HSE06 predicts that Mg4SSe3 in I-42m has a calculated band gap of 3.78 eV.
G0W0@r2SCAN+U with spin-orbit coupling predicts that chalcopyrite AgFeSe2 in I-42d (on the r2SCAN structure) has a calculated band gap of 1.64 eV. In the lab, it shows a band gap of 0.23 eV (chalcopyrite).